{"formula": "AlSiO3", "sg": "#162", "case": "holes in the valence band", "xc": "r2SCAN + SOC", "Seebeck coefficient S at T = 300 K and doping concentration 1e+18 cm⁻³ [uV/K]": 524, "Seebeck coefficient S at T = 300 K and doping concentration 1e+19 cm⁻³ [uV/K]": 328, "Seebeck coefficient S at T = 300 K and doping concentration 1e+20 cm⁻³ [uV/K]": 150, "Seebeck coefficient S at T = 300 K and doping concentration 1e+21 cm⁻³ [uV/K]": 56}
{"formula": "eulytite-type Bi4Ge3O12", "case": "germanium antisite on the bismuth site (GeBi)", "xc": "HSE06 hybrid DFT", "remark": "further charges may be stable", "trap level E_t − E_v (+1/-1) [eV]": 2.22, "trap depth E_c − E_t (+1/-1) [eV]": 2.74}